## tetragonal RuGa3 (P42/mnm, #136), germanium substitutional on gallium, 8j site at (0.35, 0.35, 0.27), most favorable growth conditions for the defect
r2SCAN with HSE06 band edges results
remark: further charges may be stable
defect formation energy of the +1 charge state for EF at the valence band edge: -0.29 eV
defect formation energy of the 0 charge state for EF at the valence band edge: 0.50 eV

## KHg2F6 (C2/m)
r2SCAN+rVV10 results
NN Hg–F separation: 2.01 Å
NN K–F separation: 2.59 Å

## monoclinic Na2TlRhO4 (P2/m, #10)
r²SCAN results
E above hull: 27 meV/atom
cohesive energy per atom: 3.88 eV atom⁻¹
crystallographic density Dx: 7.15 g/cm³
formation energy per atom including spin-orbit coupling: -1.245 eV atom⁻¹

## low clinoenstatite MgSiO3, silicon vacancy, 4e (0.46, 0.16, 0.25)
r2SCAN with HSE06 band edges results
remark: further charges may be stable
number of unpaired electrons per defect of charge +2: 0.00
number of unpaired electrons per defect of charge +1: 1
number of unpaired electrons per defect of charge 0: 0.00
number of unpaired electrons per defect of charge -3: 1
number of unpaired electrons per defect of charge -4: 0.00

## rhombohedral PtPd2Au (R-3m, #166)
HSE results
remark: doubtful: it includes the strain energy of another functional's geometry
E_form: -0.05 eV atom⁻¹

## Na2Mn2OSe2 (I4/mmm)
r²SCAN results
ΔE to next VB (same spin): 0.83 eV

## monoclinic Ag2CdSiSe2S2 (C2, #5), T/K = 300
r²SCAN results
median free path ℓ of the phonons that carry heat: 10 nm
median group velocity of heat-carrying phonons: 1.5 km s⁻¹
median τph (heat carriers): 7.1 ps

## a-Ni61Ta6Si33 (at.%)
r²SCAN results
remark: a learned potential made the glass; some cells are partly ordered
Kubo-Greenwood dc resistivity at room temperature: 187 μΩ-cm

## trigonal Ba6RhO (P-31m, #162)
r2SCAN+rVV10 results
shear elastic modulus: 4.8 GPa
tensile modulus: 12.6 GPa
Poisson's ratio ν: 0.33
crystallographic density Dx: 4.23 g/cm³
incompressibility K: 11.5 GPa
universal anisotropy index A^U: 11

## monoclinic Cu6ZnGa2 (C2/m, #12)
r²SCAN results
principal EFG component Vzz at the Zn site: -1.15 ×10²¹ V/m²
zinc electric field gradient (EFG) asymmetry parameter: 0.58
size of the Zn NMR quadrupolar coupling CQ: 3.39 MHz
highest zero-field quadrupole resonance frequency of the Zn nuclei: 0.963 MHz
principal EFG component Vzz at the Ga site: -0.23 ×10²¹ V/m²
gallium electric field gradient (EFG) asymmetry parameter: 0.08

## orthorhombic AcPuO5 (Immm, #71)
r2SCAN+U results
max. atomic-sphere spin moment ms: 1.12 μ_B

## bixbyite In2O3 (Ia-3, #206), indium vacancy
PBE0 results
remark: v_In(+2) can rearrange into a lower defect; the host may rearrange around v_In(+2); the host may rearrange around v_In(+1)
(+/2+) defect level above the top of the valence band: 0.95 eV